compound; space group; case; theory; result
MnO8Si2Sr3; P-3m1, #164; -; r2SCAN+U; K_0 107 GPa
Ir2Si contact to AlN(000-1); -; -; r2SCAN; interfacial energy γ 1.79 J m⁻²
Br3ClCuRb2; Immm, #71; -; r2SCAN+U+rVV10; "per-atom electron population of the occupied Cl(3p) states 5.6; barycentre of the filled part of the Cl 3p band referenced to the Fermi energy -2.25 eV"
AlLiRb2Sb2; Ibam, #72; -; r2SCAN+rVV10; volume 31.7 A^3/atom
Na2PdBr5; Cmcm; -; r2SCAN+rVV10; "fraction of daylight transmitted by a 10-nm-thick film 65 %; spectral width of the indefinite-permittivity range 1.51 eV; average interband ε₂ between 800 and 2500 nm 0.75"
ordered Sc0.5Al0.5N; Pmc2_1, #26; under uniaxial strain of -0.75% in the [010] direction; HSE06; theoretical smallest direct gap 3.467 eV
LiOsSiTa; F-43m, #216; -; PET-OMat-S+D3(BJ) (machine-learned potential); lowest q = 0 optical phonon frequency ν_opt (minus sign if imaginary) 201.1 cm⁻¹
Al3As3InP; P3m1, #156; -; MS-B86bl; volume 24.0 A^3/atom